Computed values

At the r2SCAN level, GaOY3(110) (space group Cmcm) shows a surface energy γ of 1.1 J/m². According to r2SCAN, Bi2Ca4O9(10-12) (space group P-3c1) has a surface energy γ of 1.0 J/m². According to MACE-MPA-0 (machine-learned potential), Mo2NbW(110) (space group F-43m) (thickness t = 6.7 Å) has a surface energy γ of 2.9 J/m². According to r2SCAN, BaNb8O14(010) (space group Pbam) has a surface energy γ of 1.5 J/m². At the r2SCAN level, half-Heusler CoSnTa(110) (space group F-43m) (NSP calculation) shows a surface energy γ of 2.4 J/m². According to r2SCAN, Cd4S4SeZn(11-20) (space group R3m) (thickness t = 6.1 Å) has a surface energy γ of 0.5 J/m². According to r2SCAN, O4PbZr(11-1) (space group P2/c) has a surface energy γ of 1.1 J/m². According to r2SCAN, F7RhSr2(102) (space group P21/c) (outermost layer F, subsurface 4 F and SrRh) has a surface energy γ of 0.6 J/m². According to r2SCAN, the (110) surface of PrV2Al20 (space group Fd-3m) (ending in 1.5 Al (out of 5 Al) over half a plane of VAl, 2 Al, 3.5 Al (out of 5 Al) and PrVAl5) has a surface energy γ of 1.3 J/m². At the r2SCAN level, D03 Fe3Ge(110) (outermost layer Fe3Ge, subsurface Fe3Ge) shows a surface energy γ of 1.7 J/m². According to r2SCAN+U+rVV10, the (101) surface of Ba2CuF6 (space group Cmce) has a surface energy γ of 0.7 J/m². At the r2SCAN level, Ca3In2La3(01-12) (space group R-3m) shows a surface energy γ of 0.7 J/m². According to r2SCAN, half-Heusler MgPtSb(100) (space group F-43m) has a surface energy γ of 1.1 J/m². According to HSE06, CoFe4(0001) (space group P-3m1) (thickness t = 19.2 Å) (remark: doubtful: it includes the strain energy of another functional's geometry) has a surface energy γ of 2.9 J/m². At the r2SCAN level, the (100) surface of Mg3CdO4 (space group Pm-3m) shows a surface energy γ of 0.8 J/m². According to r2SCAN+rVV10, the (010) surface of Li2BeSnTe4 (space group Pm) has a surface energy γ of 0.3 J/m². At the r2SCAN level, Cs2PbS3(20-1) (space group C2/m) shows a surface energy γ of 0.2 J/m². According to HSE06, Al4Ni2PtRu(110) (space group P4mm) (thickness t = 4.2 Å) (remark: doubtful: it includes the strain energy of another functional's geometry) has a surface energy γ of 1.9 J/m². According to PBEsol, AlAu2Hf(110) (space group Fm-3m) has a surface energy γ of 1.5 J/m². According to r2SCAN, the (001) surface of ZrGe2 (space group Cmcm) (ending in half a plane of ZrGe2 over ZrGe2) has a surface energy γ of 1.3 J/m². According to r2SCAN, BiPd2Pt(011) (space group Pmma) has a surface energy γ of 1.0 J/m². At the LDA level, Be2CaPt2(116) (space group I4/mmm) shows a surface energy γ of 1.6 J/m². According to r2SCAN+rVV10, β-BeLi2O4Si(032) (remark: may be polar) has a surface energy γ of 1.2 J/m². According to r2SCAN+U, Cu3O12Pt2Ta2(100) (space group Pn-3) (remark: may be polar) has a surface energy γ of 1.5 J/m². According to r2SCAN, the (131) surface of Sc6O5N (space group C2/m) has a surface energy γ of 1.2 J/m². According to LDA, Cd2CsNaSb2(11-20) (space group P-3m1) (thickness t = 4.8 Å) (remark: doubtful: it includes the strain energy of another functional's geometry) has a surface energy γ of 0.4 J/m². At the r2SCAN level, Al2Ca3Si2(013) (space group Immm) (outermost layer Ca, subsurface Al) shows a surface energy γ of 1.0 J/m². At the r2SCAN level, As2C3Zr5(10-11) (space group R-3m) shows a surface energy γ of 1.9 J/m². At the PBEsol+D3(BJ) level, BiGaO4(010) (space group Cmmm) (thickness t = 10.1 Å) (remark: doubtful: it includes the strain energy of another functional's geometry) shows a surface energy γ of 1.0 J/m². At the r2SCAN+rVV10 level, LiNaS(101) (space group P4/nmm) shows a surface energy γ of 0.6 J/m². At the r2SCAN level, the (113) surface of TiPd5Ge (space group P4/mmm) shows a surface energy γ of 1.6 J/m². According to r2SCAN, the (100) surface of Zr4PSe5 (space group C2/m) (ending in 2 Se over Zr) has a surface energy γ of 0.4 J/m².